First-principles data

A substitutional Pt impurity at the Rh site in cadmium rhodium oxide (CdRh2O4) (I41/amd, tetragonal) (1/8 substitution) was studied in DFT (r2SCAN), where its lattice constant a equals 6.263 Å, its lattice constant c equals 8.840 Å, its mean distance from the doped site to its 6 nearest neighbours equals 2.078 Å and its change in volume per atom equals 1.237 %.
Al on Zn's site in MgZnSe2 (Pmn21) (in the growth that favours it most) was studied in r2SCAN+rVV10 with HSE06 band edges, where its formation energy with Fermi level at valence band top (charge +1) equals -1.83 eV, its formation energy with Fermi level at valence band top (charge 0) equals 1.11 eV and its formation energy with Fermi level at valence band top (charge -1) equals 4.50 eV.
Within r2SCAN+rVV10, Ag2CdI2Br2 (Pmn21, orthorhombic) is found to have a volume of 33.7 Å³/atom.
Within DFT (r2SCAN), yttrium iron ruthenium germanide (YFeRuGe2) (I-4m2, tetragonal) is found to have an electrons per atom (filled shells, Ge 4s) of 1.3, a band centre from the Fermi level (filled shells, Ge 4s) of -9.64 eV, an electrons per atom (filled shells, Ge 4p) of 3.0 and a band centre from the Fermi level (filled shells, Ge 4p) of -3.73 eV.